When Mg2In2Se4S [P-3m1] (at 300 K) is calculated with r2SCAN+rVV10, the median speed of the phonons responsible for heat conduction along the hardest heat-flow direction is 1.4 km s⁻¹ and the τ_median of heat carriers along the axis of smallest κ is 45 ps. We ran r2SCAN with HSE06's shift on amorphous Sb58Se27S15 (remark: a learned potential made the glass) and found that its n at 1550 nm is 4.399. When copper antimony diselenide [R3m] is calculated with r2SCAN+rVV10, the color coordinate L* is 73, the a* is 3, the colour coordinate b* is 4 and the C* is 5. When ThRh2Ge2 [I4/mmm] is calculated with r2SCAN meta-GGA, the interband contribution to ε2 at 3 eV is 12 and the interband contribution to ε2 at 5 eV is 9.6.